r²SCAN+rVV10 gives Mg3MnTe4 [No. 115] a mean phonon frequency ⟨ω⟩ for Mg atoms of 229 1/cm, a mean phonon frequency ⟨ω⟩ for Mn atoms of 154 1/cm and a mean phonon frequency ⟨ω⟩ for Te atoms of 94 1/cm.
r²SCAN+rVV10 gives AgScSnSe4 [No. 74] a real part of the relative permittivity at 633 nm of 10 and an imaginary part of the dielectric function at 633 nm of 3.8.
DFT-r2SCAN predicts that MnFe6Al3 [P21/m] has a bulk modulus of 131 GPa.
a dielectric-dependent hybrid with spin–orbit coupling gives the β-Ga1.5Al0.5O3/β-Al0.25In0.25Ga1.5O3 heterojunction on β-Al0.25In0.25Ga1.5O3(−201) (remark: this method failed a lab check: barrier for holes) an E_v(β-Ga1.5Al0.5O3) - E_v(β-Al0.25In0.25Ga1.5O3) of -0.054 eV.